Calculated properties

trigonal HgZnSeS (P3m1, #156) by DFT (PBEsol) → unit cell volume 95.17 Å³, number of formula units Z 1, volume per atom 23.79 Å³
cubic Al4AsP3 (P-43m, #215) by DFT (PBEsol) → unit cell volume 168.8 Å³, number of formula units Z 1
tetragonal In2PAs (P-4m2, #115) by PET-OMAD-S (machine-learned potential) → unit cell volume 107.1 Å³, number of formula units Z 1
orthorhombic Y2TiS5 (Pbam, #55) by rev-vdW-DF2 → unit cell volume (16 atoms) 313.4 Å³, volume per atom 19.59 Å³
monoclinic HfWN2O2 (Pc, #7) by PET-OMat-S (machine-learned potential) → unit cell volume (12 atoms) 133.8 Å³
MnCrF4 (I4/mcm) by r2SCAN+rVV10 → unit cell volume 278.2 Å³, number of formula units Z 4
monoclinic BaLa2SnO6 (P21/c, #14) by DFT (PBEsol) → unit cell volume 320.8 Å³, number of atoms in the cell 20
monoclinic KPS (P21/m, #11) by DFT-LDA → unit cell volume 152.1 Å³, number of atoms in the cell 6
trigonal K3UGe2O8 (P-3m1, #164) by r2SCAN+U → unit cell volume (14 atoms) 224.7 Å³, volume per atom 16.05 Å³
trigonal CrWN2 (P-3m1, #164) by DFT (PBEsol) (remark: doubtful) → unit cell volume (16 atoms) 144.4 Å³, volume per atom 9.027 Å³
tetragonal ScRuCoP2 (I-4m2, #119) by MACE-MPA-0 (machine-learned potential) → unit cell volume 136.9 Å³, number of atoms in the cell 10, volume per atom 13.69 Å³
NaNO2 (Imm2) by r2SCAN+rVV10 → unit cell volume 100.8 Å³, number of formula units Z 2